DFT results

At the MACE-MPA-0 (machine-learned potential) level, BaSrZn2 in R3m shows a volume of the unit cell (hexagonal axes) of 449.3 Å³ and a number of formula units Z of 3.

According to Stillinger-Weber (force field), CdHgSeTe in R3m, #160 has a conventional cell volume (hexagonal axes) of 368.1 Å³ and a number of formula units Z of 3.

At the HSE level, Hf4GaPbAs6 in I-42m, #121 shows a unit-cell volume (Z = 2) of 470.3 Å³.

According to PET-OMAD-S (machine-learned potential), Mg2Hg3S4Se in R3m, #160 has a volume of the unit cell (hexagonal axes) of 744.5 Å³ and a number of formula units Z of 3.